| Formula | Symmetry | Case | Method | Result | measured |
|---|---|---|---|---|---|
| silver copper iodide AgCu$_2$I$_3$ | Cmme | - | r2SCAN+rVV10 | density 6.03 g cm⁻³; energy above the convex hull of competing phases 21 meV per atom; cohesive energy per atom 2.82 eV per atom | - |
| lanthanum ruthenium iodide La$_6$Ru$_3$I$_2$ | P$\bar{3}$m1 | - | r2SCAN+rVV10 | density 6.83 g cm⁻³; energy above the convex hull of competing phases 13 meV per atom; cohesive energy per atom 5.09 eV per atom; electronic DOS g(E$_F$) 0.55 per eV per atom | - |
| magnesium beryllium phosphide MgBe$_5$P$_4$ | P2$_1$/c | - | r²SCAN | density 2.33 g cm⁻³; energy above the convex hull of competing phases 8 meV per atom; cohesive energy per atom 3.87 eV per atom | - |
| intermetallic TiPt$_3$ | Pmmn | - | PBE | density 17.04 g cm⁻³; energy above the convex hull of competing phases 39 meV per atom; cohesive energy per atom 6.30 eV per atom; electronic DOS g(E$_F$) 0.42 per eV per atom | - |
| intermetallic K$_3$BaMgSn | Cmcm | - | r²SCAN | density 1.97 g cm⁻³; energy above the convex hull of competing phases 44 meV per atom; cohesive energy per atom 1.90 eV per atom; electronic DOS g(E$_F$) 0.50 per eV per atom | - |
| Po$_2$S$_3$ | Pnma | - | r2SCAN+rVV10 | density 5.98 g cm⁻³; cohesive energy per atom 2.80 eV per atom; electronic DOS g(E$_F$) 0.027 per eV per atom | - |
| Na$_4$Zr$_2$Ge$_3$O$_{12}$ | R$\bar{3}$c | - | r²SCAN | density 3.91 g cm⁻³; energy above the convex hull of competing phases 14 meV per atom; cohesive energy per atom 5.36 eV per atom | - |
| BeP$_2$O$_6$ | I$\bar{4}$2d | - | PBE | density 2.38 g cm⁻³; energy above the convex hull of competing phases -109 meV per atom; cohesive energy per atom 5.57 eV per atom | - |
| Cs2WO4 | Pnma | - | r2SCAN+rVV10 | density 5.40 g cm⁻³; energy above the convex hull of competing phases -115 meV per atom; cohesive energy per atom 5.45 eV per atom | - |
| monoclinic Li$_3$InCl$_6$ | - | - | PBEsol | density 2.77 g cm⁻³ | - |
| barium strontium manganese nitride BaSrMn$_4$N$_4$ | P4/mmm | - | r²SCAN | density 5.94 g cm⁻³; energy above the convex hull of competing phases 39 meV per atom; cohesive energy per atom 4.24 eV per atom | - |
| intermetallic MgAgBi | F$\bar{4}$3m | - | PBEsol | density 7.762 g cm⁻³; average nearest-neighbour interatomic distance 2.872 Å; cell length a 6.634 Å; mean Bi-site bond distance (CN = 4) 2.872 Å | - |
| Ti6Nb2N | P-3m1 | - | r²SCAN | density 5.59 g cm⁻³; energy above the convex hull of competing phases 72 meV per atom; cohesive energy per atom 5.50 eV per atom; electronic DOS g(E$_F$) 1.10 per eV per atom | - |
| cesium gold germanide Cs$_3$AuGe$_4$ | Pmmn | - | r2SCAN+rVV10 | density 5.18 g cm⁻³; energy above the convex hull of competing phases -50 meV per atom; cohesive energy per atom 3.14 eV per atom | - |
| intermetallic TlInBi | Imm2 | - | r²SCAN | density 9.43 g cm⁻³; cohesive energy per atom 2.23 eV per atom; electronic DOS g(E$_F$) 0.42 per eV per atom | - |
| yttrium iron silicide YFeSi$_2$ | P2$_1$/m | treated as non-magnetic | r²SCAN | density 5.16 g cm⁻³; cohesive energy per atom 5.15 eV per atom; electronic DOS g(E$_F$) 0.342 per eV per atom | - |
| CsCl-type YRh | - | - | r²SCAN | density 7.99 g cm⁻³; energy above the convex hull of competing phases -81 meV per atom; cohesive energy per atom 5.65 eV per atom; electronic DOS g(E$_F$) 0.44 per eV per atom | - |
| Hf2GeH | I4/mcm | - | r²SCAN | density 12.10 g cm⁻³; energy above the convex hull of competing phases -45 meV per atom; cohesive energy per atom 5.45 eV per atom; electronic DOS g(E$_F$) 0.30 per eV per atom | - |
| barium tantalum molybdenum oxide Ba$_2$TaMoO$_6$ | P$\bar{6}$m2 | - | r²SCAN | density 7.33 g cm⁻³; energy above the convex hull of competing phases 70 meV per atom; cohesive energy per atom 6.39 eV per atom | - |
| ordered Zr$_{0.5}$Ti$_{0.5}$O$_2$ | Pc | - | r²SCAN | density 5.13 g cm⁻³; energy above the convex hull of competing phases 16 meV per atom; cohesive energy per atom 7.14 eV per atom | Zr0.5Ti0.5O2 (orthorhombic, Pbcn): density = 5.15 g/cm³ (theoretical density from unit cell) |
| intermetallic Ce$_3$TiBi$_5$ | P6$_3$/mcm | - | r2SCAN+rVV10 | density 9.75 g cm⁻³; energy above the convex hull of competing phases -27 meV per atom; cohesive energy per atom 4.27 eV per atom; electronic DOS g(E$_F$) 0.51 per eV per atom | - |
| titanium niobium bromide TiNb$_2$Br$_6$ | P1 | - | r2SCAN+rVV10 | density 5.18 g cm⁻³; energy above the convex hull of competing phases 33 meV per atom; cohesive energy per atom 4.16 eV per atom | - |
| ScFeH4 | P4/mmm | - | r²SCAN | density 3.92 g cm⁻³; energy above the convex hull of competing phases 96 meV per atom; cohesive energy per atom 3.31 eV per atom; electronic DOS g(E$_F$) 0.04 per eV per atom | - |
| Pr$_4$Zn$_2$P$_2$O$_5$ | P6$_3$mc | - | r²SCAN | density 6.16 g cm⁻³; energy above the convex hull of competing phases 37 meV per atom | - |